| crystal | space group | case | method | result |
|---|---|---|---|---|
| ScHfZr2 | Cmmm | - | PBEsol | Poisson's ratio (Hill average) 0.305; longitudinal speed of sound in a polycrystal 4.308 km/s; transverse speed of sound in a polycrystal 2.280 km/s; elastic Debye temperature 270.3 K |
| beta-Si3N4 | - | pair made of germanium replacing silicon and carbon replacing nitrogen | HSE06 | binding energy (positive if they attract) (Fermi level at the valence band's top) 0.30 eV; binding energy (positive if they attract) (Fermi level at mid-gap) 0.23 eV; binding energy (positive if they attract) (between neutral defects) 0.22 eV |
| CaB2C | P42/mbc | - | r2SCAN | states at the Fermi level per eV per atom of its element (Ca 3d) 0.22; states at the Fermi level per eV per atom of its element (B 2p) 0.25; states at the Fermi level per eV per atom of its element (C 2p) 0.22 |
| Ti4AgAu | P4/mmm | - | r2SCAN | interband ε2 (0.5 eV) 36; interband ε2 (0.75 eV) 42; interband ε2 (1 eV) 33; interband ε2 (1.25 eV) 28; interband ε2 (1.5 eV) 39; interband ε2 (2 eV) 26 |